With optB88-vdW, we obtain for rocksalt HfC a volume of the conventional unit cell of 100.4 Å³ and a number of atoms in the cell of 8.
With PET-OMAD-S (machine-learned potential), we obtain for monoclinic Cs2BaCaZnSe4 [Cm, no. 8] a volume of the conventional unit cell of 632.2 Å³ and a number of atoms in the cell of 18.
With DFT (PBE), we obtain for trigonal In2GaAs3 [P3m1, no. 156] a volume of the conventional unit cell of 332.4 Å³ and a number of atoms in the cell of 12.
With DFT (PBE), we obtain for Zr3N4 [C2/m] a volume of the conventional unit cell (14 atoms) of 191.7 Å³.
Calculations on monoclinic FeSeO [P21/c, no. 14] with hybrid DFT (HSE06) yield a volume of the conventional unit cell of 145.3 Å³, a number of atoms in the cell of 12 and a volume per atom of 12.11 Å³.
Calculations on orthorhombic Ba2BiO2(AsO4) [Amm2, no. 38] with hybrid DFT (HSE06) yield a volume of the conventional unit cell (20 atoms) of 352.8 Å³.
With DFT (r2SCAN), we obtain for delta′-NbN a volume of the conventional unit cell of 42.64 Å³, a number of atoms in the cell of 4 and a volume per atom of 10.66 Å³.
With r2SCAN+rVV10, we obtain for monoclinic BaSi3P2S4 [C2, no. 5] a volume of the conventional unit cell (20 atoms) of 453.8 Å³.